{"compound": "Hf-Al-Zr-Ti-O glass (cation ratio Hf:Al:Zr:Ti = 59:18:18:5)", "method": "r2SCAN+rVV10", "remark": "a learned potential made the glass", "mean Born charge (Al) [e]": 3.05, "mean Born charge (Hf) [e]": 4.98, "mean Born charge (O) [e]": -2.43, "mean Born charge (Ti) [e]": 4.70, "mean Born charge (Zr) [e]": 5.13}